Simulation summary

Crystal, Space group, System, expt., Method, Remark, Result
K2O3(ClO4), Cmcm, -, -, r²SCAN, the magnetic order is undecided, net magnetic moment μ 0.10 μB/atom
rhombohedral antimony, R-3m, under 0.5 GPa pressure, "Sb (A7, R-3m) at ambient pressure: a = 4.307, c = 11.273 Å (299 K); Sb (hexagonal, R-3m) at ambient pressure: density 6.684 g/cm³ (298 K)", GGA-PBEsol, -, unit cell dimension a 4.312 angstrom; unit-cell parameter c 11.00 angstrom; density 6.846 g/cm^3; mean nearest-neighbor separation 2.921 angstrom; shortest bond length from Sb to its first coordination sphere 2.921 angstrom; largest Sb–ligand distance in the first coordination shell 2.921 angstrom
Ba2Pd3Pt, R-3m, -, -, r²SCAN, -, density 10.21 g/cm^3; crystal binding energy relative to isolated atoms 4.39 eV/atom; total DOS at the Fermi energy 0.162 per eV per atom
SmSnGe, Cmcm, -, -, "a learned potential, quasi-harmonic to first order, on a structure that the potential relaxed and DFT didn't", -, axial thermal expansivity (1/c)(dc/dT) at 300 K from an ML potential 12.3 10⁻⁶/K